First-principles data

Ag2 Br1 Cs3 in P4/mmm, no. 123
functional: DFT-PBEsol
elastic stiffness c33: 19.84 GPa
elastic stiffness c44: 8.35 GPa
νH: 0.236
polycrystalline P-wave velocity: 2.091 km s⁻¹
polycrystalline transverse sound velocity: 1.229 km s⁻¹
elastic Debye temperature θD: 118.9 K

Na1 Nb1 O6 Sc2 in R3, no. 146
functional: DFT-PBEsol
elastic stiffness c33: 201.8 GPa
elastic stiffness c44: 56.25 GPa
maximum phonon frequency at Γ (simulation cell): 699.6 cm-1
νH: 0.298
polycrystalline P-wave velocity: 7.187 km s⁻¹
polycrystalline transverse sound velocity: 3.857 km s⁻¹

O'3-NaNiO2 in C2/m
functional: DFT (LDA)
elastic stiffness c33: 214 GPa
elastic stiffness c44: 74.8 GPa
elastic stiffness c66: 83.6 GPa

B3 Ca4 Gd1 O10 in Cm, no. 8
functional: revPBE
elastic stiffness c33: 144 GPa
elastic stiffness c44: 29.9 GPa
elastic stiffness c66: 46.9 GPa

Mo1 Si1 V2 in P42/mmc, no. 131
functional: DFT-PBEsol
elastic stiffness c33: 431.6 GPa
elastic stiffness c44: 113.2 GPa
νH: 0.267
polycrystalline P-wave velocity: 7.498 km s⁻¹
polycrystalline transverse sound velocity: 4.226 km s⁻¹
elastic Debye temperature θD: 592.2 K

Au2 Ca2 P1 Sb1 in P3m1, no. 156
functional: DFT-PBEsol
elastic stiffness c33: 54.92 GPa
elastic stiffness c44: 29.37 GPa
νH: 0.283
polycrystalline P-wave velocity: 3.603 km s⁻¹
polycrystalline transverse sound velocity: 1.981 km s⁻¹
elastic Debye temperature θD: 233.4 K

SrAgPdSi2 in I-4m2
functional: DFT-HSE06
elastic stiffness c33: 150.9 GPa
elastic stiffness c44: 53.61 GPa
νH: 0.287
polycrystalline P-wave velocity: 4.925 km s⁻¹
polycrystalline transverse sound velocity: 2.693 km s⁻¹
elastic Debye temperature θD: 333.5 K

Li1 Nd1 Se2 in R-3m, no. 166
functional: DFT-r2SCAN
elastic stiffness c33: 57.10 GPa
elastic stiffness c44: 15.19 GPa
maximum local spin moment: 3.031 μB
νH: 0.284
polycrystalline P-wave velocity: 3.534 km s⁻¹
polycrystalline transverse sound velocity: 1.940 km s⁻¹

Si2 Ta1 Zr2 in P4/mbm, no. 127
functional: DFT-PBEsol
elastic stiffness c33: 241.9 GPa
elastic stiffness c44: 134.8 GPa
νH: 0.222
polycrystalline P-wave velocity: 6.304 km s⁻¹
polycrystalline transverse sound velocity: 3.768 km s⁻¹
elastic Debye temperature θD: 480.8 K

C1 N4 Ta5 in P-6m2, no. 187
functional: N12
elastic stiffness c33: 869.1 GPa
elastic stiffness c44: 225.1 GPa
νH: 0.222

Au2 Mg3 Sc2 Zn1 in P-4m2, no. 115
functional: DFT-PBEsol
elastic stiffness c33: 101.0 GPa
elastic stiffness c44: 65.96 GPa
νH: 0.298
polycrystalline P-wave velocity: 4.314 km s⁻¹
polycrystalline transverse sound velocity: 2.314 km s⁻¹
elastic Debye temperature θD: 292.4 K

As1 Ca2 Ni3 in R-3m, no. 166
functional: DFT-PBEsol
elastic stiffness c33: 167.3 GPa
elastic stiffness c44: 33.38 GPa
νH: 0.303
polycrystalline P-wave velocity: 5.220 km s⁻¹
polycrystalline transverse sound velocity: 2.775 km s⁻¹
elastic Debye temperature θD: 370.7 K

Rb2GaF5 in P4/mmm
functional: HISS
elastic stiffness c33: 97.96 GPa
elastic stiffness c44: 11.58 GPa
νH: 0.269
polycrystalline P-wave velocity: 3.467 km s⁻¹
polycrystalline transverse sound velocity: 1.950 km s⁻¹
elastic Debye temperature θD: 241.9 K

Ca2IrGaN in P4/mmm
functional: DFT-HSE06
elastic stiffness c33: 405.4 GPa
elastic stiffness c44: 47.48 GPa
νH: 0.278
polycrystalline P-wave velocity: 4.843 km s⁻¹
polycrystalline transverse sound velocity: 2.688 km s⁻¹
elastic Debye temperature θD: 333.6 K